First-principles data

TPSS gives Ag<sub>3</sub>Al<sub>2</sub>GaS<sub>6</sub> (P31m) (remark: doubtful: this method may have relaxed the cell to another structure than the given one) a cell volume (Z = 1) of 226.5 Å³ and a volume per atom of 18.88 Å³.
r2SCAN meta-GGA gives PuCo<sub>2</sub>B<sub>2</sub> (I4/mmm) a conventional cell volume (10 atoms) of 120.2 Å³.
r2SCAN meta-GGA predicts that NbSn<sub>12</sub> (Cmmm) has a unit cell volume (26 atoms) of 717.1 Å³ and a volume per atom of 27.58 Å³.
DFT (PBEsol) gives Ca<sub>2</sub>Zn<sub>4</sub>Al<sub>3</sub>Sn (C222) (remark: doubtful: it relaxed to a cell whose proportions differ from the given one's by over 8%) a cell volume (20 atoms) of 388.6 Å³ and a volume per atom of 19.43 Å³.
PET-OMAD-S+D3(BJ) (machine-learned potential) gives HfF<sub>2</sub>I<sub>2</sub> (Cmmm) a unit cell volume (Z = 2) of 293.4 Å³.
PET-OMAD-S (machine-learned potential) gives BiSbSe3 (C2/m) (remark: doubtful: it relaxed to a cell whose proportions differ from the given one's by over 8%) a cell volume of 543.3 Å³ and a number of formula units Z of 4.
r2SCAN meta-GGA gives ordered Na<sub>0.25</sub>Li<sub>0.75</sub>H (P4/mmm) a cell volume V (8 atoms) of 78.48 Å³.
LAK predicts that NiB (P63/mmc) has a cell volume of 34.70 Å³ and a number of atoms in the cell of 4.